According to DFT-r2SCAN, Fe2 La1 Si4 Y1 (space group Pm) has a lanthanum electric field gradient (Vzz) of 2.68 ×10²¹ V/m², a ηQ(La) of 0.74, a La quadrupolar coupling constant CQ (absolute value) of 13.3 MHz, a highest nuclear quadrupole resonance frequency of lanthanum of 2.69 MHz, an yttrium electric field gradient (Vzz) of 2.19 ×10²¹ V/m² and a ηQ(Y) of 0.51.
At the DFT-r2SCAN level, Bi1 Hf4 In1 (space group Cmmm) shows an E_f of -0.2 eV/atom.
At the DFT-r2SCAN level, As2 Rh1 Sc2 (space group P63/mmc) shows a mean atoms-in-molecules (AIM) basin volume for Sc of 11.1 Å^3, a mean atoms-in-molecules (AIM) basin volume for Rh of 18.9 Å^3 and a mean atoms-in-molecules (AIM) basin volume for As of 25.0 Å^3.
At the DFT-r2SCAN level, Ca1 Ga2 Pd1 Si1 (space group Cmcm) shows a Drude plasma frequency of 4.70 eV, a √⟨v_F²⟩ of 7.13 ×10⁵ m/s, a λ × ρ0 of 17.0 ×10⁻¹⁶ Ω m², an ωp,min of 4.52 eV, a max. plasma freq. of 4.89 eV and a ρλ along the most favorable axis of 16.1 ×10⁻¹⁶ Ω m².
According to AMSET without the carriers' screening of phonons (r²SCAN's bands fitted to HSE06's, with spin-orbit coupling), Ag1 Cu1 Si1 Te4 Zn1 (space group I-4) (temperature: 600, bands: hse06, carriers: holes, doping: 19) has an AMSET-calculated hole mobility μh at 600 K of 86 cm²/Vs, a μh (AMSET, 600 K, second-best axis) of 81 cm²/Vs, a polar optical phonon (POP) fraction of intrinsic hole scattering at 600 K of 91 %, a 1/τ_POP (holes, pure crystal, 600 K) of 39.6 per ps, a hole drift mobility μ computed using AMSET at a carrier density of 10¹⁹ cm⁻³ and 600 K of 59 cm²/Vs and an electrical conductivity σ computed with AMSET for 10¹⁹ cm⁻³ hole doping at 600 K of 94 S/cm.
According to r²SCAN+U, Cd1 Cs4 F12 Ni3 (space group R-3m) has a modulus of rigidity of 24.8 GPa, a Young's modulus of 64.4 GPa, a Poisson's ratio of 0.30, a density of 5.21 g/cc, a bulk modulus of elasticity of 53.8 GPa and an A^U of 0.07.
At the DFT-r2SCAN level, Ge2 Pt1 Ru1 Y1 (space group I-4m2) shows an interband ε2 at 3 eV of 10 and an interband ε2 at 5 eV of 9.8.
At the r²SCAN+SOC level, conduction electrons in Ga2 O14 P4 Sr1 (space group P-1) shows a thermoelectric power at 300 K and a carrier density of 1e+18 cm⁻³ of -405 μV K⁻¹, a thermoelectric power at 300 K and a carrier density of 1e+19 cm⁻³ of -214 μV K⁻¹ and a thermoelectric power at 300 K and a carrier density of 1e+20 cm⁻³ of -69 μV K⁻¹.
At the DFT-PBEsol level, Ir2 Ni1 Pt1 (space group Cmcm) shows a computed band gap of 0.0 eV.
At the r²SCAN+rVV10 level, Co1 Cs2 Rh1 S4 (space group Fddd) shows an average Bader charge of Cs of 0.82 e, an average Bader charge of Co of 0.83 e, an average Bader charge of Rh of 0.43 e and an average Bader charge of S of -0.72 e.
At the DFT-r2SCAN level, a neutral Ga vacancy in Mn2Ga5 (space group P4/mbm) (site 2c at 0 0.5 0.5, Ga-rich) shows an energy of formation with atoms fixed at their unrelaxed positions of 1.21 eV and a change in net magnetisation of -0.1 μB.
According to DFT-r2SCAN, B2 CoAl has a degree of current spin polarization (negative when minority-spin dominated) of 0.00 %, a smallest principal value of the plasma frequency tensor of 4.28 eV, a maximum directional plasma frequency ωp,max of 4.28 eV, a ρλ of 19.5 10⁻¹⁶ Ω m², a best-axis ρλ product of 19.5 10⁻¹⁶ Ω m² and a ρλ along the worst axis of 19.5 10⁻¹⁶ Ω m².
At the MACE-MPA-0 (machine-learned potential) level, ordered Zr2Ge0.5Si0.5 (space group I422) ((100) biaxial strain, ε = -4.5%) shows a wavenumber of the lowest-lying optical phonon at the Brillouin zone centre (negative if imaginary) of 115.2 cm⁻¹.
According to r²SCAN+D4, Br1 Cs1 I1 Rb1 (space group P4/mmm) (uniaxial strain ∥ [100]: -3%) has a wavenumber of the lowest-lying optical phonon at the Brillouin zone centre (negative if imaginary) of 22.04 cm⁻¹.
According to DFT-r2SCAN, In5P4Sb (space group I-4m2) has a hole effective mass (harmonic mean over directions) of 0.119 mₑ.
At the DFT-r2SCAN level, Sc4 Y1 Zr1 (space group Amm2) shows a modulus of rigidity of 33 GPa and a Young's modulus of 83 GPa.